| Formula | Space group | Case | Method | Remark | Result |
|---|---|---|---|---|---|
| yttrium niobium oxide (Y6NbO12) | R-3 | - | DFT (r2SCAN) | without LO-TO splitting | highest-frequency Γ mode without LO–TO splitting 745 cm-1 |
| C12H25NO5 | P1 | - | r2SCAN+rVV10 | - | E_f -0.42 eV per atom |
| neptunium palladium germanide (NpPd2Ge2) | I4/mmm | (100) facet, t_film = 4.1 Å | DFT (r2SCAN) | - | DOS within ~0.2 eV of E_F 0.735 states/eV per atom; electron spin polarization in an energy window around E_F 5.42 %; largest on-site spin moment 3.787 μB |
| Li2TcF6 | P-31m | - | r2SCAN shifted to the HSE06 gap | - | ordinary refractive index at 589 nm 1.61; refractive index n in the crystallographic c direction at λ = 589 nm 1.62 |
| TiFeSi | Pnma | - | DFT (r2SCAN) | - | mean net atomic charge of Ti from Bader analysis 1.35 e; mean net atomic charge of Fe from Bader analysis -0.23 e; mean net atomic charge of Si from Bader analysis -1.13 e |
| thallium silver aluminum chloride (Tl2AgAlCl6) | P-3m1 | - | r2SCAN + spin-orbit coupling | - | SOC-induced valence-band spin splitting 0.00 meV; spin-splitting parameter α of the valence band 0.00 eV Å; spin-orbit-induced spin splitting in the conduction band 0.00 meV; conduction-band spin-splitting constant α 0.00 eV Å |
| yttrium nickel rhodium silicide (Y2NiRh2Si3) | Amm2 | - | DFT (r2SCAN) | metallic, and in good metals electrons carry most of the heat | B/G 1.82; speed of longitudinal sound waves 6.29 km s⁻¹; shear sound velocity 3.54 km s⁻¹; mean sound velocity v_m 3.94 km s⁻¹; Debye temperature 457 K; κ_min 1.1 W/mK |
| Sr2RhC2 | P-3m1 | - | DFT (r2SCAN) | - | C–C nearest-neighbor distance 1.30 angstrom; Rh–C nearest-neighbor distance 2.01 angstrom; Sr–C nearest-neighbor distance 2.82 angstrom |
| potassium manganese vanadium oxide (K2MnV2O7) | P-42_1m | - | r2SCAN+U | - | rms thermal displacement of K atoms parallel to c at 298 K 0.141 angstrom; u_rms,⊥c(K, 298 K) 0.163 angstrom; rms thermal displacement of Mn atoms parallel to c at 298 K 0.146 angstrom; u_rms,⊥c(Mn, 298 K) 0.104 angstrom; rms thermal displacement of V atoms parallel to c at 298 K 0.111 angstrom; u_rms,⊥c(V, 298 K) 0.103 angstrom |
| tantalum ruthenium silicide (Ta2RuSi2) | P4/mbm | - | hybrid DFT (HSE06) | - | calculated band gap E_g 0.00 eV |
| Rb2O2H2SeCl4 | Cmc2_1 | - | DFT (r2SCAN) | - | maximum Pockels coefficient r_max 5.42 pm/V; maximum electro-optic figure of merit n³r 26.1 pm/V; largest electro-optic n³r normalised to the permittivity along the field 2.11 pm/V |
| Li2Mn3TeO8 | C2/c | - | r2SCAN+U | - | calculated band gap E_g 0.85 eV |